Formula, Symmetry, Case, Method, Remark, Specific surface energy [J/m²]
Al2CS(0001) slab, R-3m, -, r2SCAN meta-GGA, -, 0.03
ordered Rb0.5K0.5TaTeO6(021) slab, C222_1, -, r2SCAN meta-GGA, may be polar, 1.23
Y3InC(110) slab, Pm-3m, -, r2SCAN meta-GGA, -, 1.40
CoSi2P3, Imm2, "(011) surface, no spin", GGA-PBEsol, -, 0.64
SrSi6(110) slab, Cmcm, "outermost layer 2 Si, subsurface 2 Si and Sr", r2SCAN meta-GGA, -, 0.77
HfMn6Sn6, P6/mmm, "(10-11) surface, ending in 2 Sn over 3 Mn", r2SCAN meta-GGA, -, 0.94
LaPt2B2C(100) slab, I4/mmm, slab thickness = 7.7 Å, GGA-PBEsol, -, 1.95
ordered Hg0.2Zn0.8S0.4Te0.6(11-20) slab, R3m, slab thickness = 6.2 Å, GGA-PBEsol, -, 0.23